Pb_Ge or Pb_Si at the interface between Si and the Si0.75Ge0.25(001) substrate (areal density 1.66 × 10¹⁴ cm⁻²) was studied in hybrid DFT (HSE06) (remark: the alloy is an ordered stand-in), where its energy relative to the main interface site (in place of Si, in the interior of Si0.75Ge0.25) equals 0.02 eV, its energy relative to the main interface site (in place of Si, in the first atomic layer of Si0.75Ge0.25) equals 0.01 eV, its energy relative to the main interface site (in place of Si, in the second atomic layer of Si) equals 0.00 eV and its energy relative to the main interface site (in place of Si, in the interior of Si) equals 0.03 eV.

Mn in place of Al or Ga at the interface of Al0.5Ga0.5As on GaAs(001) (1.56×10¹⁴ per cm²) was studied in DFT (r2SCAN), where its energy relative to the main interface site (in place of Ga, in the interior of GaAs) equals -0.02 eV, its energy relative to the main interface site (in place of Ga, in the eighth atomic layer of GaAs) equals -0.02 eV, its energy relative to the main interface site (in place of Ga, in the fourth atomic layer of GaAs) equals 0.00 eV, its energy relative to the main interface site (in place of Ga, in the second atomic layer of GaAs) equals 0.01 eV, its energy relative to the main interface site (in place of Ga, in the first atomic layer of Al0.5Ga0.5As) equals 0.02 eV and its energy relative to the main interface site (in place of Al, in the first atomic layer of Al0.5Ga0.5As) equals 0.01 eV.

B substituting for Ge at the NiGe(212)/Ge(001) interface (areal density 1.55 × 10¹⁴ cm⁻²) was studied in DFT (r2SCAN) (remark: the contact is strongly strained; an idealized interface; this method failed its lab check), where its energy relative to the main interface site (in place of Ge, in the interior of NiGe) equals 0.60 eV.

Within DFT (r2SCAN), substitutional Co on the Ti site at the C54-TiSi2(010)/Si(001) interface (areal density 1.35 × 10¹⁴ cm⁻²) (remark: another sort of site lies lower; the contact is strongly strained; an idealized interface; this method failed its lab check) is found to have an energy relative to the main interface site (in place of Ti, in the first atomic layer of C54-TiSi2) of 0.00 eV, an energy relative to the main interface site (in place of Si, in the first atomic layer of Si) of -1.22 eV, an energy relative to the main interface site (in place of Ti, in the second atomic layer of C54-TiSi2) of 0.09 eV, an energy relative to the main interface site (in place of Ti, in the third atomic layer of C54-TiSi2) of 0.70 eV, an energy relative to the main interface site (in place of Ti, in the interior of C54-TiSi2) of 1.16 eV and an energy relative to the main interface site (as an interstitial, in the interior of C54-TiSi2) of 0.58 eV.

Al- or Ga-site B at the Al0.5Ga0.5As-on-GaAs(001) interface (areal density 1.56 × 10¹⁴ cm⁻²) was studied in hybrid DFT (HSE06), where its energy relative to the main interface site (in place of Ga, in the interior of GaAs) equals 0.00 eV, its energy relative to the main interface site (in place of Ga, in the fourth atomic layer of GaAs) equals 0.00 eV, its energy relative to the main interface site (in place of Al, in the first atomic layer of Al0.5Ga0.5As) equals 0.01 eV and its energy relative to the main interface site (in place of Al, in the interior of Al0.5Ga0.5As) equals 0.04 eV.

the Si0.5Ge0.5/Si(001) heterostructure with an interfacial Ge or Si atom replaced by In (areal density 1.69 × 10¹⁴ cm⁻²) was studied in DFT (r2SCAN) (remark: the alloy is an ordered stand-in), where its energy relative to the main interface site (in place of Si, in the interior of Si) equals 0.28 eV, its energy relative to the main interface site (in place of Si, in the sixth atomic layer of Si) equals 0.28 eV, its energy relative to the main interface site (in place of Si, in the third atomic layer of Si) equals 0.22 eV, its energy relative to the main interface site (in place of Si, in the first atomic layer of Si) equals 0.12 eV, its energy relative to the main interface site (in place of Si, in the first atomic layer of Si0.5Ge0.5) equals 0.11 eV and its energy relative to the main interface site (in place of Ge, in the second atomic layer of Si0.5Ge0.5) equals 0.06 eV.

Within hybrid DFT (HSE06), Sb-doped TiC(111)/4H-SiC(000-1) interface (Sb on Si site) (areal density 3.05 × 10¹⁴ cm⁻²) (remark: a nearly equal site gives another shift; an idealized interface; the same calculation in r2SCAN failed its lab check on Si and Ge) is found to have an energy relative to the main interface site (in place of Si, in the interior of 4H-SiC) of 0.14 eV, an energy relative to the main interface site (in place of Si, in the fourth atomic layer of 4H-SiC) of 0.00 eV and an energy relative to the main interface site (in place of Si, in the second atomic layer of 4H-SiC) of 0.05 eV.

Si(001)/NiSi(001) heterointerface with In atoms occupying Si sites (areal density 1.12 × 10¹⁴ cm⁻²) was studied in DFT (r2SCAN) (remark: the contact is strongly strained; an idealized interface; this method failed its lab check), where its energy relative to the main interface site (in place of Si, in the interior of Si) equals 1.49 eV, its energy relative to the main interface site (in place of Si, in the seventh atomic layer of Si) equals 1.39 eV, its energy relative to the main interface site (in place of Si, in the third atomic layer of Si) equals 0.79 eV, its energy relative to the main interface site (in place of Si, in the first atomic layer of Si) equals 0.00 eV, its energy relative to the main interface site (as an interstitial, in the interface) equals -0.06 eV and its energy relative to the main interface site (in place of Si, in the second atomic layer of NiSi) equals 0.03 eV.